Calculated properties

formula, symmetry, method, real part of the dielectric function at 633 nm, imaginary relative permittivity (2nk) at 633 nm
Nd₂Zn₅Pb, #63, r2SCAN meta-GGA, 0.74, 19
NbVAl6, P4/mmm, r2SCAN meta-GGA, 18, 25